DFT results

Within r2SCAN, Rh3Bi2Se2 [C2/m] is found to have a unit cell volume of 593.6 Å³, a number of formula units Z of 4 and a volume per atom of 21.20 Å³.
Within r2SCAN, Sr3As2 [Immm, no. 71] is found to have a cell volume V of 404.0 Å³ and a number of formula units Z of 2.
Within r²SCAN+rVV10, Be2SnGeP4 [I-4, no. 82] is found to have a volume of the conventional unit cell of 296.5 Å³ and a number of atoms in the cell of 16.
Within PBEsol, Hf3ZrGe4Sb4 [I4mm, no. 107] is found to have a unit cell volume of 487.0 Å³ and a number of formula units Z of 2.
MgNi2 [Fd-3m, no. 227] was studied in LDA, where its cell volume (24 atoms) equals 292.7 Å³.
Zn2SSe [Ima2, no. 46] was studied in MACE-MPA-0 (machine-learned potential), where its unit cell volume (32 atoms) equals 702.3 Å³.
Within MACE-MPA-0+D3(BJ) (machine-learned potential), LaLuAl2O6 [I-42m, no. 121] is found to have a volume of the unit cell (20 atoms) of 207.4 Å³.
Within HSE12s, Ti2Fe [Cmcm] is found to have a unit cell volume (12 atoms) of 169.4 Å³.
TaCuZn2 [P4/mmm, no. 123] was studied in r2SCAN, where its volume of the unit cell (4 atoms) equals 56.40 Å³.
La2MnRh4Ge3 [P-4m2] was studied in r2SCAN, where its conventional cell volume (Z = 1) equals 185.9 Å³ and its volume per atom equals 18.59 Å³.
Within r2SCAN, Li4MoO5 [P-1, no. 2] is found to have a volume of the unit cell of 175.8 Å³ and a number of atoms in the cell of 20.
Within LDA, Au [Fm-3m, no. 225] is found to have a volume of the conventional unit cell (4 atoms) of 67.33 Å³.